## Pr1 Pt1 Sn1 in Pnma
r2SCAN results
RMS Fermi speed: 0.44 ×10⁶ m/s
electron–phonon coupling-weighted log-average phonon energy ħω_log: 9.5 meV
coupling-weighted RMS phonon energy: 11 meV
EPC constant λ × second moment of the phonon energy ⟨ω²⟩: 60 meV²
phonon energy at which the cumulative electron-phonon coupling λ(ω) reaches half its total: 9.2 meV
maximum phonon energy: 22 meV

## 1T-ZrTe$_{2}$
PBEsol with spin–orbit coupling results
RMS Fermi speed: 0.50 ×10⁶ m/s
density of states at the Fermi level for both spins: 0.40 per eV per atom
electron–phonon coupling constant λ: 0.38
transport EPC parameter: 0.46
λ$_{tr}$-weighted median phonon energy: 14 meV
energy below which phonons contribute half of the electrical resistivity at 77 K: 13 meV